crystal & method & remark & result & observed \\
\hline
P-3m1 PtS2(0001) on P63/mmc WS2(0001) & r²SCAN+rVV10 with HSE06 band edges & - & VBO (PtS2 relative to WS2) -0.48 eV; CBO (PtS2 relative to WS2) -0.78 eV & - \\
HfS2(0001)/Bi2GeTe4(0001) & r²SCAN+rVV10 with HSE06 band edges & - & VBO (HfS2 relative to Bi2GeTe4) -1.66 eV & - \\
Pm-3m CsPbF3(100) on Fd-3m Si(111), fit 3 & r²SCAN+rVV10 with HSE06 band edges & - & VBO (CsPbF3 relative to Si) -0.772 eV; CBO (CsPbF3 relative to Si) 0.873 eV & - \\
BAs(110)/PbO(100) & r²SCAN+rVV10 with HSE06 band edges & - & VBO (BAs relative to PbO) 0.34 eV; CBO (BAs relative to PbO) -0.80 eV & - \\
Pm-3m BaZrO3(110) on I-42m Cu2ZnGeS4(110) & r²SCAN+rVV10 with HSE06 band edges & - & VBO (BaZrO3 relative to Cu2ZnGeS4) -2.26 eV; CBO (BaZrO3 relative to Cu2ZnGeS4) 0.755 eV & - \\
SnS(100)/hexagonal CdS(10-10) & r²SCAN+rVV10 with HSE06 band edges & this method missed its lab check & VBO (SnS relative to CdS) 1.08 eV; CBO (SnS relative to CdS) 0.12 eV & the interface of SnS with CdS: valence band offset 1.34 eV (SnS's edge is the higher, film, electrodeposited SnS on chemical bath CdS, XPS), conduction band offset 0.24 eV (SnS's edge is the higher, film, electrodeposited SnS; from valence offset and gaps, XPS) \\
ZnTe(110)/CuAlTe2(110) & r²SCAN+rVV10 with dielectric-dependent hybrid r²SCAN band edges & - & VBO (ZnTe relative to CuAlTe2) -0.32 eV & - \\
Ge3N4(10-10)/ZnCN2(110) & r²SCAN+rVV10 with HSE06 band edges & - & VBO (Ge3N4 relative to ZnCN2) 0.229 eV; CBO (Ge3N4 relative to ZnCN2) -0.868 eV & - \\